Crystal	Symmetry	Functional	Result
MoIr	P-3m1	r2SCAN meta-GGA	cell volume V 120.8 Å³; number of formula units Z 4
SnIn2CuSr	I4mm	GGA-PBEsol	cell volume V (Z = 2) 243.7 Å³
beta-strontium cyanamide	-	HSE06+D3	cell volume V (hexagonal axes) 201.0 Å³; number of atoms in the cell 12; volume per atom 16.75 Å³
LiNb2O4	Fd-3m	GGA-PBEsol	cell volume V 614.3 Å³; number of atoms in the cell 56
Sr3Ca5As4	C2	rev-vdW-DF2	cell volume V (24 atoms) 710.5 Å³
Ge5Si	Cmc2_1	r2SCAN meta-GGA	cell volume V (24 atoms) 534.7 Å³; volume per atom 22.28 Å³
spinel CdAl2O4	Fd-3m	r2SCAN meta-GGA	cell volume V 587.4 Å³; number of formula units Z 8
elpasolite InNaRb2F6	-	HSE06 hybrid DFT	cell volume V 669.8 Å³; number of formula units Z 4; volume per atom 16.75 Å³
eldfellite (sodium iron(III) sulfate)	-	r²SCAN+U	cell volume V 295.4 Å³; number of formula units Z 2
TiZrSe2Te2	P3m1	vdW-DF2	cell volume V 180.7 Å³; number of atoms in the cell 6
AgRh2Ru	P3m1	MACE-MPA-0 (machine-learned potential)	cell volume V (Z = 1) 59.45 Å³
BeCa2P2	Pbcm	r²SCAN+rVV10	cell volume V 411.4 Å³; number of formula units Z 4
Ga7B3	R-3	r2SCAN meta-GGA	cell volume V (hexagonal axes) 3910 Å³; number of formula units Z 24
triiron silicide (Fe3Si)	Fm-3m	rVV10	cell volume V (Z = 4) 177.5 Å³; volume per atom 11.10 Å³
Fe4Ti3As4	Pm	r2SCAN meta-GGA	cell volume V (11 atoms) 167.1 Å³
cubic lanthanum aluminate	-	r2SCAN meta-GGA	cell volume V 54.30 Å³; number of atoms in the cell 5
omega-phase titanium	-	GFN1-xTB (tight binding)	cell volume V 54.78 Å³; number of atoms in the cell 3
PtNaO6I	P312	r2SCAN meta-GGA	cell volume V (9 atoms) 117.9 Å³; volume per atom 13.10 Å³
Ru4Zr2HfGe2Si2	Immm	PET-OMAD-S (machine-learned potential)	cell volume V (22 atoms) 344.6 Å³
LuLaS3	Pnma	GGA-PBE	cell volume V (Z = 4) 467.0 Å³; volume per atom 23.35 Å³
Cs2SnZn2Te4	C2/m	r2SCAN meta-GGA	cell volume V 656.1 Å³; number of atoms in the cell 18; volume per atom 36.45 Å³
Ru3CeSi2	P6/mmm	r2SCAN meta-GGA	cell volume V 97.44 Å³; number of formula units Z 1
Mg2CoSe3	Cmc21	r²SCAN+U	cell volume V (24 atoms) 602.4 Å³
Zn3Au2Pd4	C2/m	r2SCAN meta-GGA	cell volume V 268.4 Å³; number of atoms in the cell 18